| Formula | Space group | Case | Theory | Remark | Result |
|---|---|---|---|---|---|
| ordered Rb<sub>0.5</sub>Li<sub>0.5</sub>SmS<sub>2</sub> | Cmcm, orthorhombic | - | HSE06 hybrid DFT | 4f levels left out | calculated E<sub>gap</sub> 2.67 eV |
| TlBiP<sub>2</sub>S<sub>6</sub> | P2<sub>1</sub>, monoclinic | - | r2SCAN meta-GGA | - | largest linear electro-optic coefficient 23.1 pm/V; largest product of the cubed refractive index and the Pockels coefficient 394 pm/V; max. EO figure of merit n³r/ε<sub>r</sub> (ε<sub>r</sub> parallel to the field) 20.0 pm/V |
| ScPtAl | P-62m, hexagonal | - | r2SCAN+SOC | - | electronic DOS in a window of about ±0.2 eV centered on the Fermi energy 0.619 states/eV per atom |
| Tl<sub>2</sub>CdUBr<sub>8</sub> | P2/m, monoclinic | - | r2SCAN+U | - | average volume per atom 37.4 Å^3/atom |
| ordered LaTlS<sub>0.5</sub>Se<sub>1.5</sub> | P3m1, trigonal | - | vdW-DF | - | calculated E<sub>gap</sub> 1.83 eV |
| Ta<sub>3</sub>Ru<sub>4</sub>Ga | P4/mmm, tetragonal | - | r2SCAN meta-GGA | - | absorptive part ε<sub>2</sub> of the interband dielectric function averaged from 800 to 2500 nm 22 |
| Au8In2Ge | Immm | - | r2SCAN meta-GGA | - | electronic density of states at the Fermi level N(E<sub>F</sub>) 0.33 per eV per atom |
| TiWSi | P-62m, hexagonal | no spin | r2SCAN meta-GGA | - | crystal density 9.59 g/cm³; cohesive energy (E<sub>coh</sub>) 6.26 eV atom⁻¹; density of states at the Fermi level 0.822 per eV per atom |
| ordered Sn<sub>0.25</sub>Si<sub>0.75</sub> | P-4m2, tetragonal | neutral silicon-site vacancy (V<sub>Si</sub>) (next to 4 Si), 32-atom cell, Si-rich | rSCAN | doubtful: it includes the strain energy of another functional's geometry | E<sub>f</sub> 3.73 eV |
| Sm<sub>2</sub>RhAg | Fm-3m, cubic | - | r2SCAN meta-GGA | - | ratio of the two largest principal plasma energies (smaller/larger) 1; fraction of incident solar radiation absorbed by a flat surface 43 %; light transmittance τ<sub>v</sub> of a layer of thickness 10 nm under daylight illumination 32 %; Q<sub>LSP</sub> (−ε′/ε″) at 633 nm 0.00; spectral reflectance at 633 nm 43 %; reflectance contrast between polarisations at 633 nm 0 points |
| K<sub>3</sub>Cr<sub>3</sub>TiO<sub>8</sub> | R-3m, rhombohedral | - | r2SCAN+U | - | Ti–O nearest-neighbor distance 1.98 angstrom; Cr–O nearest-neighbor distance 2.01 angstrom; K–O nearest-neighbor distance 2.66 angstrom |
| MoFe<sub>2</sub>Pt<sub>3</sub> | P4/mmm, tetragonal | -2.4% biaxial strain in the (001) plane, other dimensions held | OFR2 | - | magnetization M 1.07 Bohr magnetons per atom |